DFT results

Co1 Cu1 Ge1 S4 (space group Imma) by r²SCAN shifted to the HSE06 gap -> refractive index at 589 nm (along a) 4.24, refractive index at 589 nm (along b) 4.15, refractive index at 589 nm (along c) 4.12
Be1 Cd1 Ge2 P4 (space group I-4), Be vacancy, growth conditions most conducive to defect formation by r²SCAN with HSE06 band edges (remark: further charges may be stable) -> formation energy with Fermi level at valence band top (charge +1) 1.38 eV, formation energy with Fermi level at valence band top (charge 0) 1.55 eV, formation energy with Fermi level at valence band top (charge -1) 2.50 eV, formation energy with Fermi level at valence band top (charge -2) 2.97 eV
Ge5 Ir3 Sm2 (space group Ibam) by DFT-r2SCAN -> formation energy -0.81 eV per atom
Al1 Rh2 Sc1 (space group P4/mmm) by DFT-r2SCAN -> unscreened plasma energy of free electrons 3.02 eV, least unscreened plasma energy over polarisations 2.54 eV, lowest plasmon 15.30 eV, sunlight absorbed by an opaque piece 45 %, daylight through a 10 nm film 28 %, width of hyperbolic range 0.00 eV
Ag1 Cu1 S1 (space group Pnma), Ag vacancy, growth conditions most conducive to defect formation by r²SCAN with HSE06 band edges -> formation energy with Fermi level at valence band top (charge 0) 0.65 eV, formation energy with Fermi level at valence band top (charge -1) 0.68 eV
amorphous La–Hf–O (19.8 at.% La, 16.8 at.% Hf and 63.4 at.% O) by r²SCAN+rVV10 (remark: a learned potential made the glass) -> mean Born charge (Hf) 4.74 e, mean Born charge (La) 4.15 e, mean Born charge (O) -2.56 e
Mn (space group Cmcm) by DFT-r2SCAN -> plasma frequency 2.60 eV, rms Fermi velocity 2.62 ×10⁵ m/s, resistivity times mean free path 21.2 ×10⁻¹⁶ Ω m², lowest plasma frequency 1.44 eV, highest plasma frequency 3.59 eV, resistivity times mean free path along best axis 12.3 ×10⁻¹⁶ Ω m²
Ce1 Cr1 O6 Zr1 (space group P42nm) by r²SCAN+SOC -> spin magnetisation 0.21 T